Computed values

Compound & System & Method & Work function Φ [eV] \\
\hline
CsCl-type TcTi & (221) slab & DFT-r2SCAN & 4.04 \\